ordered Cd0.375Hg0.625Te in Cm, neutral missing tellurium atom (site 5 of 8), relative to the pure elements, supercell of 32 atoms by SevenNet-0 (machine-learned potential) -> E_form 1.5 eV
tetragonal antiperovskite Li2HOCl, neutral missing hydrogen atom, periodic cell with 40 atoms by rVV10 -> net magnetic moment of the simulation cell (spin only) 1 μB, largest atomic spin magnetic moment 0.771 μB
Li2O2 in P-62m, C on O's site, site 4h at 1/3 2/3 0.19, in equilibrium with the phases into which the crystal would decompose by r²SCAN with HSE06 band edges (remark: further charges may be stable) -> E_form (EF at midgap) 5.58 eV
olivine MgCoSiO4 by r²SCAN+U shifted to the HSE06 gap -> direct absorption onset at α = 1 μm⁻¹ 5.18 eV, calculated offset of the absorption onset above the band gap 0.65 eV, direct absorption onset at α = 10 μm⁻¹ 6.27 eV, optical absorption coefficient for vertical transitions at a wavelength of 589 nm 0.00 per μm, maximum theoretical PV efficiency for a 0.5-micrometer-thick absorber (direct absorption only) 0.0 %
Pd2Au3 in Cmcm by r²SCAN -> interband ε2 at 0.5 eV 68, interband ε2 at 0.75 eV 44, interband ε2 at 1 eV 36, interband ε2 at 1.25 eV 28, interband ε2 at 1.5 eV 23, interband ε2 at 2 eV 18
CaLa2Ga6 in P6/mmm by r²SCAN -> unscreened free-electron (Drude) plasma energy 3.13 eV, position of the lowest plasmon resonance 13.09 eV, solar absorptance at zero transmittance 50 %, VLT (10 nm film) 33 %, width of the hyperbolic frequency range 0.00 eV, average interband contribution to Im(ε) in the 800–2500 nm range 23
PdRhVS4 in Imma by r²SCAN -> Pd magnetic moment -0.08 μB, Rh magnetic moment 0.13 μB, V magnetic moment 1.42 μB
V12Al3Sn in Pmmm by r²SCAN -> atomic volume 14 Å3/atom
Pt2AuZn6 in C2/m by r²SCAN -> interband ε2 at 0.5 eV 75, interband ε2 at 0.75 eV 58, interband ε2 at 1 eV 39, interband ε2 at 1.25 eV 29, interband ε2 at 1.5 eV 21, interband ε2 at 2 eV 16
Sc8Ag2In in C2/m by r²SCAN -> Sc 3d PDOS at EF (states/eV/Sc atom) 0.82, Ag 4d PDOS at EF (states/eV/Ag atom) 0.048, In 5s PDOS at EF (states/eV/In atom) 0.012, In 5p PDOS at EF (states/eV/In atom) 0.24
InGaTe3 in P1, neutral gallium-on-indium antisite defect, periodic cell with 30 atoms by r²SCAN -> average outward relaxation of the first-neighbor shell around the defect -0.160 angstrom, maximum displacement of a host atom from its unrelaxed position 0.207 angstrom
Y2Pd4AlSi3 in P-4m2 by r²SCAN -> ε′(633 nm) -4.1, imaginary part of the dielectric constant at a wavelength of 633 nm 9.5
GaP (110) (F-43m)/CuCl (110) (F-43m) interface by r²SCAN+rVV10 -> interfacial separation energy per unit area 1.15 J m⁻², smallest atom-to-atom distance between the two slabs 2.16 angstrom, potential step due to the interface dipole 0.08 eV
VP on a SiGe (110) substrate by r²SCAN with HSE06 band edges (remark: this method failed its lab check) -> φBn 0.67 eV, φBp 0.37 eV
PbCdIn2Cl6 in P4mm by r²SCAN+rVV10 -> Bader partial charge averaged over Pb sites 1.34 e, Bader partial charge averaged over Cd sites 1.22 e, Bader partial charge averaged over In sites 0.82 e, Bader partial charge averaged over Cl sites -0.70 e
Ca2PdCu3P4 in P-4m2 by r²SCAN -> C11 143 GPa, C12 75.3 GPa, C13 87.2 GPa, C33 160 GPa, C44 51.2 GPa, C66 30.3 GPa
Ti2CS in P63/mmc by revTPSS -> bulk modulus K 188 GPa [measured: bulk modulus 191 GPa (powder, 298 K, high-pressure XRD)]
Pd6Pt2Ge in P-1 by r²SCAN -> density of states at the Fermi level 1.14 per eV per atom
Sr2CaSn9 in P4/mmm by r²SCAN -> total DOS at the Fermi energy calculated with SOC 0.23 per eV per atom
Ba2MgSeO6 in Fm-3m, for T = 300 K by r²SCAN -> lattice thermal conductivity 9.0 W/mK, κL (isotopically pure) 9.1 W/mK, lattice thermal conductivity at a grain size of 100 nm 5.2 W/mK, lattice thermal diffusivity 3.4 mm²/s, volumetric heat capacity at constant volume 2.62 MJ/(m³ K), mode-heat-capacity-weighted average anharmonic linewidth as a percentage of frequency 2.2
La2Au3Sb in Fmmm by r²SCAN -> per-atom electron population of the occupied La(5d) states 2.1, occupied La 5d band centre relative to EF -2.76 eV, per-atom electron population of the occupied La(4f) states 0.2, occupied La 4f band centre relative to EF -2.06 eV, per-atom electron population of the occupied Au(5d) states 9.6, occupied Au 5d band centre relative to EF -4.74 eV
Zr3IrCu2Al3 in P-62m by r²SCAN -> Cu quadrupolar coupling magnitude 10.7 MHz, highest pure quadrupole resonance frequency of copper 5.35 MHz, principal component of the electric field gradient at the aluminum site -1.26 ×10²¹ V/m², Al-site field-gradient asymmetry parameter 0.36, Al quadrupolar coupling magnitude 4.47 MHz, highest pure quadrupole resonance frequency of aluminum 1.31 MHz
BaCaCuF6 in Imma by r²SCAN+U -> calculated Eg^dir 2.99 eV
YPdCu in Cmcm by r²SCAN -> interband ε2 at 3 eV 11, interband ε2 at 5 eV 6.2